ordered Mg₀.₂Zn₀.₈ [Cmcm] by DFT (r2SCAN) => n(Zn 3d) per atom summed over filled states 10, occupied Zn 3d band center relative to the Fermi level -7.92 eV
Al₃PdHf₃Ge₂ [P6̄2m] by DFT (r2SCAN) => n(Ge 4s) per atom summed over filled states 1.2, occupied Ge 4s band center relative to the Fermi level -9.97 eV, n(Ge 4p) per atom summed over filled states 3.0, occupied Ge 4p band center relative to the Fermi level -4.06 eV